crystal & symmetry & theory & result \\
\hline
HfGa2Al & I4/mmm & r2SCAN & cell volume V 133.7 Å³; number of formula units Z 2; volume per atom 16.71 Å³ \\
Ba2RhZn4 & I4/mmm & r2SCAN & unit-cell volume (14 atoms) 400.1 Å³ \\